Computed values

[DFT (PBEsol)] MgIr2Ga (P4/mmm), +0.75% biaxial strain in the (100) plane: minimum optical phonon frequency ω_min at the Γ point (imaginary modes negative) = 83.08 cm⁻¹
[SevenNet-0 (machine-learned potential)] W2Ta3 (C2/m): minimum optical phonon frequency ω_min at the Γ point (imaginary modes negative) = 60.09 cm⁻¹
[CHGNet 0.3.0 (machine-learned potential)] Ba2CuAu (P63/mmc): minimum optical phonon frequency ω_min at the Γ point (imaginary modes negative) = 11.25 cm⁻¹
[rVV10] RuNiZnGa (F-43m): minimum optical phonon frequency ω_min at the Γ point (imaginary modes negative) = 177.2 cm⁻¹